Computed values

compound & symmetry & method & remark & result \\
\hline
monoclinic Sr$_{5}$GeP$_{2}$ & P2$_{1}$/c, no. 14 & r2SCAN & - & magnetic moment 0.00 μB per formula unit \\
tetragonal TiLaMg$_{6}$ & P4/mmm, no. 123 & LDA+SOC & not the ground state & total magnetic moment per formula unit 0.00 μB \\
hexagonal Ta$_{3}$Zr$_{2}$LiN$_{6}$ & P6$_{3}$/mcm, no. 193 & r2SCAN & - & magnetic moment 0.00 μB/formula unit \\
FeB-type MnB & - & r2SCAN+rVV10 & - & total spin moment 2.08 μB/formula unit \\
hexagonal Zn$_{5}$Au$_{3}$Mn & P6$_{3}$/mcm, no. 193 & r2SCAN & - & magnetic moment 0.00 μB/formula unit \\
hexagonal Co$_{3}$HfB$_{2}$ & P6/mmm, no. 191 & r2SCAN+rVV10 & - & magnetic moment 0.00 μB per formula unit \\
Cd3PbO & Pm-3m & r2SCAN+rVV10 & - & total magnetic moment 0.00 μB/formula unit \\
Hf3Co8In & P3m1 & r2SCAN & - & net moment 10.49 μB/formula unit \\
GdScWO6 & Pna21 & PBE0 & - & total spin moment per formula unit 0.00 μB \\
Heusler Cu2HfAl & Fm-3m & r2SCAN & - & net magnetic moment 0.00 μB/formula unit \\
L21 SnTiCo$_{2}$ & - & LDA & - & magnetic moment per formula unit 1.70 μB \\
tetragonal Ce$_{2}$CaPN$_{5}$ & I4/mcm, no. 140 & r2SCAN & - & magnetic moment 0.00 μB/formula unit \\
cubic Mn$_{8}$V$_{7}$Ge & Pm$\bar{3}$m, no. 221 & r2SCAN & - & M$_{tot}$ per f.u. 5.32 μ_B \\
orthorhombic La$_{4}$GeTe$_{3}$ & Cmmm, no. 65 & r2SCAN & - & magnetic moment 0.00 μB per formula unit \\
tetragonal RuLa$_{4}$ & I4$_{1}$/amd, no. 141 & PBEsol & - & magnetic moment 0.00 μB/formula unit \\
hexagonal AgCaSb & P$\bar{6}$2m, no. 189 & r2SCAN & - & net magnetic moment 0.00 μB/formula unit \\
triclinic TiSiOF$_{6}$ & P1, no. 1 & r2SCAN+rVV10 & - & total spin moment per formula unit 0.00 μB \\
Mn3Pd2 & P4/mmm & optB88-vdW+SOC & not the ground state; doubtful & M$_{tot}$ per f.u. 9.17 μ_B \\
Sr2TiMoS6 & I4/m & PBE & another spin order may be lower & net moment per formula unit 1.00 μB \\
orthorhombic Bi$_{18}$Ti$_{12}$La$_{4}$K & Cmmm, no. 65 & r2SCAN+rVV10 & the magnetic order is undecided & magnetic moment 1.03 μB per formula unit \\
CoZn2Al4 & Cmcm & PBE & - & magnetic moment 0.00 μB/formula unit \\
CoAuIn & Imma & vdW-DF-cx & another spin order may be lower & total magnetic moment 0.91 μB per formula unit \\
tetragonal AlNiLiO$_{4}$ & P4$_{1}$22, no. 91 & r2SCAN+U & - & total spin moment 0.00 μB per formula unit \\
trigonal Dy$_{2}$CI$_{2}$ & P$\bar{3}$m1, no. 164 & PBE & 4f moments left out & M$_{tot}$ per f.u. 0.00 μ_B \\